First-principles data

crystal  symmetry  system  theory  (S²σ/τ)_max at T = 300 K [×10¹⁰ W/(m K² s)]  (S²σ/τ)_max at T = 600 K [×10¹⁰ W/(m K² s)]  (S²σ/τ)_max at T = 900 K [×10¹⁰ W/(m K² s)]
Ga7Pt3  No. 229  n-type carriers  HSE06+SOC  0.088  0.084  0.15
Nd2O4  No. 12  n-type carriers  r2SCAN+SOC  15  37  50